Formula, Space group, Method, Result
V2Pd2Pt, Cmmm, r2SCAN meta-GGA, E_f -0.4 eV atom⁻¹
intermetallic Sr4PdPt, P4/mmm, r2SCAN meta-GGA, unscreened free-carrier plasma energy ħω_p 1.73 eV; lowest unscreened intraband plasma energy over electric-field directions 1.65 eV; energy of the lowest-lying plasmon 4.37 eV; width of the transparency window above the plasmon 0.00 eV; plasmonic quality factor −ε1/ε2 at 633 nm 0.83; solar energy absorption of an opaque layer 42 %